Computed values

Within DFT-r2SCAN, RaPoO3 [R3c] is found to have a unit-cell volume (hexagonal axes, Z = 6) of 544.5 Å³.